Calculations on LuAuTe₂ [R3̄m] with PET-OMat-S (machine-learned potential) yield a lowest optical-branch frequency at the BZ center (negative for an imaginary mode) of 41.58 cm-1.
With r2SCAN, we obtain for Sc₂Al₂BiSb [I4mm] a lowest optical-branch frequency at the BZ center (negative for an imaginary mode) of 68.39 cm-1.